At the r2SCAN level, ScSi on top of Ge(111) shows an interface energy of 0.19 J/m².

At the r2SCAN level, Hf5Si3 on top of Si(001), with In segregation shows an interface energy of 0.95 J/m².

At the r2SCAN level, C49-TiSi2 on top of 4H-SiC(000-1) shows an interface energy of 1.39 J/m².

At the r2SCAN level, Ba on top of InAs(001) shows an interface energy of -3.28 J/m².

At the r2SCAN level, VAu2 on F-terminated diamond(001) shows an interface energy of -3.22 J/m².

At the r2SCAN level, Ru2P on 6H-SiC(0001) shows an interface energy of 1.16 J/m².

According to r2SCAN, NiSi2 on BAs(001) has an interface energy of 1.03 J/m².

According to r2SCAN, YH2 on top of c-BN(001) has an interface energy of 2.55 J/m².

According to r2SCAN, Cu on ZnTe(110) has an interface energy of 1.07 J/m².

According to r2SCAN, ZrNi3 on top of BP(001) has an interface energy of 0.94 J/m².

According to r2SCAN, TiP on top of AlGaN2(0001) has an interface energy of 0.09 J/m².

At the r2SCAN level, Rh2Si on diamond(001) shows an interface energy of 4.37 J/m².

At the r2SCAN level, Sc5Si3 on top of AlGaN2(0001) shows an interface energy of -0.71 J/m².

According to r2SCAN, TaCo2Ga on top of 6H-SiC(000-1) has an interface energy of 2.53 J/m².

According to r2SCAN, TiGe2 on top of AlP(001) has an interface energy of 1.13 J/m².

At the r2SCAN level, PdSn on top of GaAs(001) shows an interface energy of 0.94 J/m².

According to r2SCAN, Mg2Au on top of Si(111) has an interface energy of 0.78 J/m².